DFT results

crystal & symmetry & method & result \\
\hline
Ti$_{4}$As$_{4}$Te$_{3}$Se & C2 & r²SCAN & volume of the unit cell 473.8 Å³; number of formula units Z 2; volume per atom 19.74 Å³ \\
thiogallate-type CdAl$_{2}$Se$_{4}$ & - & DFT-LDA & unit cell volume (14 atoms) 343.3 Å³ \\
Li2AgIn & F-43m & r²SCAN & volume of the unit cell 279.8 Å³; number of formula units Z 4 \\
SrBe$_{3}$O$_{4}$ & P-62c & r²SCAN & unit cell volume 162.6 Å³; number of formula units Z 2 \\
Ba$_{2}$Ca$_{2}$Sb$_{2}$Se & I4/mmm & SevenNet-0 (machine-learned potential) & volume of the unit cell 525.5 Å³; number of atoms in the cell 14; volume per atom 37.54 Å³ \\
Li$_{6}$BeO$_{4}$ & C2/c & r²SCAN & unit cell volume 345.4 Å³; number of atoms in the cell 44; volume per atom 7.850 Å³ \\
SrZn2N2 & P2/m & r²SCAN & unit cell volume 74.27 Å³; number of formula units Z 1 \\
YAlO$_{3}$ & R-3c & GGA-PBE & volume of the conventional unit cell (hexagonal axes, Z = 6) 311.8 Å³; volume per atom 10.39 Å³ \\